Computed values

Mg-Li-Sn compound MgLiSn (F-43m)
functional: PW91
conventional cell volume (Z = 4): 266.1 Å³
volume per atom: 22.18 Å³

Li4ZnGaAl2 (P-4m2)
functional: r2SCAN meta-GGA
conventional cell volume (Z = 1): 118.9 Å³